First-principles data

According to LDA, tetragonal Al1 Ba2 O6 Ta1 (No. 123) has a unit cell volume (Z = 1) of 124.2 Å³.
At the r2SCAN+rVV10+SOC level, orthorhombic Al2 In2 N3 P1 (No. 25) shows a cell volume of 118.4 Å³ and a number of atoms in the cell of 8.
According to LDA, InN (F-43m) has a cell volume V (Z = 4) of 122.8 Å³.
According to r2SCAN, PrGeH (Cmcm) has a volume of the unit cell of 213.2 Å³ and a number of formula units Z of 4.
According to PBEsol, monoclinic Al1 B1 Ga1 In1 P4 (No. 6) has a unit cell volume of 152.3 Å³, a number of atoms in the cell of 8 and a volume per atom of 19.04 Å³.
According to PBE, Ti4NbRuC3N3 (Pm) has a volume of the unit cell (Z = 1) of 122.8 Å³ and a volume per atom of 10.23 Å³.
At the PET-OMat-S (machine-learned potential) level, antifluorite Mg2Ge shows a cell volume V (12 atoms) of 263.5 Å³.
At the MACE-MPA-0 (machine-learned potential) level, AlBN2 (P-4m2) shows a unit-cell volume (Z = 1) of 32.59 Å³.
According to r2SCAN, LiYZr2O6 (Pmn21) has a unit-cell volume of 250.0 Å³ and a number of formula units Z of 2.
According to SevenNet-0 (machine-learned potential), trigonal Ag2 Bi1 In5 Ni2 (No. 156) has a unit-cell volume of 218.2 Å³ and a number of formula units Z of 1.
According to PBEsol, monoclinic O4 V1 W1 (No. 7) has a volume of the conventional unit cell of 124.2 Å³ and a number of formula units Z of 2.
At the r2SCAN level, Li5PS (P4/mmm) shows a unit cell volume (7 atoms) of 98.02 Å³.
At the r2SCAN level, orthorhombic Fe6 Ni5 Pd1 (No. 65) shows a unit-cell volume of 278.2 Å³ and a number of formula units Z of 2.
According to SOGGA11, rhombohedral Co3 Cu1 Ta1 V1 (No. 160) has a conventional cell volume (hexagonal axes) of 232.6 Å³ and a number of formula units Z of 3.
At the r2SCAN level, tetragonal Ba1 Bi1 Sb1 Zn1 (No. 139) shows a unit-cell volume (16 atoms) of 503.4 Å³.
At the MACE-MPA-0 (machine-learned potential) level, Mn2AsCl (P-6m2) shows a cell volume of 77.01 Å³, a number of atoms in the cell of 4 and a volume per atom of 19.25 Å³.
At the r2SCAN level, orthorhombic Nb5 S8 V1 (No. 53) shows a cell volume V of 491.7 Å³ and a number of atoms in the cell of 28.
At the PBEsol level, rhombohedral Ga2 Li3 (No. 166) shows a volume of the conventional unit cell (hexagonal axes) of 219.7 Å³ and a number of atoms in the cell of 15.
According to r2SCAN, SrHgTi2O6 (P42/nmc) has a unit cell volume of 464.4 Å³ and a number of formula units Z of 4.
At the PBEsol level, orthorhombic V1 Zn3 (No. 69) shows a unit cell volume of 220.0 Å³ and a number of formula units Z of 4.
At the HISS level, orthorhombic Al1 Cd1 Ga1 Ti1 (No. 25) shows a unit cell volume of 132.5 Å³ and a number of formula units Z of 2.
At the LDA level, tetragonal Cd1 Cs1 Li1 Te2 (No. 119) shows a unit cell volume of 304.2 Å³ and a number of formula units Z of 2.
At the PBE+U level, glaserite-type K3TmV2O8 shows a volume of the unit cell (14 atoms) of 236.6 Å³.
According to PBEsol+D3, Ba3CaH4N4 (I4mm) has a cell volume of 369.2 Å³ and a number of formula units Z of 2.